Calculated properties

formula; symmetry; theory; result
cadmium monoxide (CdO); Fm-3m; SOGGA; volume of the conventional unit cell (Z = 4) 103.5 Å³
Zr3Cd3Cu2; P-62m; DFT-HSE06; volume of the unit cell (Z = 1) 154.5 Å³